Computed values

r2SCAN predicts that CuHfSn (P63mc, no. 186) has a reflectance at 450 nm of 48 %, a reflectance at 550 nm of 45 %, a reflectance at 633 nm of 50 % and a reflectance at 650 nm of 51 %.

r²SCAN+rVV10 predicts that AgBa4Rh2Zn (P-6m2, no. 187) has a reflectance at 450 nm of 48 %, a reflectance at 550 nm of 46 %, a reflectance at 633 nm of 45 % and a reflectance at 650 nm of 44 %.

r²SCAN+rVV10 predicts that antiperovskite InLa3N has a reflectance at 450 nm of 52 %, a reflectance at 550 nm of 51 %, a reflectance at 633 nm of 57 % and a reflectance at 650 nm of 58 %.

r2SCAN predicts that La2NiRh3 (R-3m, no. 166) has a reflectance at 450 nm of 52 %, a reflectance at 550 nm of 53 %, a reflectance at 633 nm of 62 % and a reflectance at 650 nm of 63 %.

r2SCAN gives HfMoTa2 (P4/mmm, no. 123) a reflectance at 450 nm of 53 %, a reflectance at 550 nm of 55 %, a reflectance at 633 nm of 56 % and a reflectance at 650 nm of 56 %.

r2SCAN predicts that Ni2Si4Ti3 (C2/m, no. 12) has a reflectance at 450 nm of 45 %, a reflectance at 550 nm of 47 %, a reflectance at 633 nm of 50 % and a reflectance at 650 nm of 50 %.

r2SCAN predicts that CaIr2Ti (P4/mmm, no. 123) has a reflectance at 450 nm of 55 %, a reflectance at 550 nm of 49 %, a reflectance at 633 nm of 46 % and a reflectance at 650 nm of 46 %.

r2SCAN predicts that RhRu2Zr4 (R-3m, no. 166) has a reflectance at 450 nm of 49 %, a reflectance at 550 nm of 46 %, a reflectance at 633 nm of 53 % and a reflectance at 650 nm of 54 %.

r²SCAN+rVV10 gives Te2Ti3 (I4/mmm, no. 139) a reflectance at 450 nm of 45 %, a reflectance at 550 nm of 44 %, a reflectance at 633 nm of 48 % and a reflectance at 650 nm of 47 %.

r2SCAN predicts that B2InRh5Sr2 (P4/mbm, no. 127) has a reflectance at 450 nm of 39 %, a reflectance at 550 nm of 45 %, a reflectance at 633 nm of 47 % and a reflectance at 650 nm of 48 %.

r2SCAN gives Zr3Rh2Ag (P4/mmm) a reflectance at 450 nm of 30 %, a reflectance at 550 nm of 48 %, a reflectance at 633 nm of 65 % and a reflectance at 650 nm of 67 %.

r2SCAN predicts that Sc3CuC2 (P63/mmc) has a reflectance at 450 nm of 54 %, a reflectance at 550 nm of 62 %, a reflectance at 633 nm of 62 % and a reflectance at 650 nm of 62 %.

r2SCAN predicts that IrNi2Zn (Pmm2, no. 25) has a reflectance at 450 nm of 60 %, a reflectance at 550 nm of 63 %, a reflectance at 633 nm of 66 % and a reflectance at 650 nm of 66 %.

r2SCAN predicts that B4Ba2Ir3Rh2 (Fmmm, no. 69) has a reflectance at 450 nm of 41 %, a reflectance at 550 nm of 46 %, a reflectance at 633 nm of 49 % and a reflectance at 650 nm of 50 %.

r2SCAN gives B2 LiPd a reflectance at 450 nm of 55 %, a reflectance at 550 nm of 58 %, a reflectance at 633 nm of 57 % and a reflectance at 650 nm of 58 %.

r2SCAN predicts that AgAlLaSc (F-43m, no. 216) has a reflectance at 450 nm of 50 %, a reflectance at 550 nm of 42 %, a reflectance at 633 nm of 49 % and a reflectance at 650 nm of 51 %.

r2SCAN gives AlCu4Zn3 (I4/mmm, no. 139) a reflectance at 450 nm of 55 %, a reflectance at 550 nm of 43 %, a reflectance at 633 nm of 67 % and a reflectance at 650 nm of 77 %.

r2SCAN predicts that La2Ru3 (Cmce, no. 64) has a reflectance at 450 nm of 60 %, a reflectance at 550 nm of 60 %, a reflectance at 633 nm of 58 % and a reflectance at 650 nm of 59 %.

r²SCAN+U gives Ba2Co4O11Tb2 (P2, no. 3) a reflectance at 450 nm of 24 %, a reflectance at 550 nm of 21 %, a reflectance at 633 nm of 23 % and a reflectance at 650 nm of 23 %.

r2SCAN predicts that Au3Ge2Sb2 (P-1, no. 2) has a reflectance at 450 nm of 82 %, a reflectance at 550 nm of 81 %, a reflectance at 633 nm of 83 % and a reflectance at 650 nm of 84 %.

r2SCAN predicts that Nb2RuTe4 (C2/m, no. 12) has a reflectance at 450 nm of 43 %, a reflectance at 550 nm of 45 %, a reflectance at 633 nm of 42 % and a reflectance at 650 nm of 42 %.

r2SCAN predicts that ordered Ba0.5Sr2.5Au2 (C2/m, no. 12) has a reflectance at 450 nm of 36 %, a reflectance at 550 nm of 65 %, a reflectance at 633 nm of 67 % and a reflectance at 650 nm of 67 %.

r²SCAN+rVV10 predicts that Bi2Sc (I4/mmm, no. 139) has a reflectance at 450 nm of 56 %, a reflectance at 550 nm of 56 %, a reflectance at 633 nm of 59 % and a reflectance at 650 nm of 60 %.

r2SCAN predicts that BaPt2BiAs (P21/m) has a reflectance at 450 nm of 39 %, a reflectance at 550 nm of 41 %, a reflectance at 633 nm of 48 % and a reflectance at 650 nm of 49 %.

r2SCAN gives LaZn (Cmcm, no. 63) a reflectance at 450 nm of 64 %, a reflectance at 550 nm of 66 %, a reflectance at 633 nm of 67 % and a reflectance at 650 nm of 67 %.

r2SCAN gives LuRu (Pm-3m) a reflectance at 450 nm of 36 %, a reflectance at 550 nm of 41 %, a reflectance at 633 nm of 37 % and a reflectance at 650 nm of 38 %.

r2SCAN gives As2Pd5Y (Immm, no. 71) a reflectance at 450 nm of 42 %, a reflectance at 550 nm of 48 %, a reflectance at 633 nm of 53 % and a reflectance at 650 nm of 54 %.

r2SCAN gives Si5Y6 (Ibam, no. 72) a reflectance at 450 nm of 49 %, a reflectance at 550 nm of 47 %, a reflectance at 633 nm of 49 % and a reflectance at 650 nm of 49 %.

r²SCAN+rVV10 gives Cu2GeSeTe2 (Imm2, no. 44) a reflectance at 450 nm of 33 %, a reflectance at 550 nm of 27 %, a reflectance at 633 nm of 28 % and a reflectance at 650 nm of 29 %.

r2SCAN gives CuSiTb (P63/mmc, no. 194) a reflectance at 450 nm of 30 %, a reflectance at 550 nm of 46 %, a reflectance at 633 nm of 61 % and a reflectance at 650 nm of 61 %.

r2SCAN predicts that AuCuTa2 (P4mm, no. 99) has a reflectance at 450 nm of 57 %, a reflectance at 550 nm of 59 %, a reflectance at 633 nm of 59 % and a reflectance at 650 nm of 59 %.

r2SCAN gives DyRuSi (Pnma) a reflectance at 450 nm of 45 %, a reflectance at 550 nm of 45 %, a reflectance at 633 nm of 50 % and a reflectance at 650 nm of 50 %.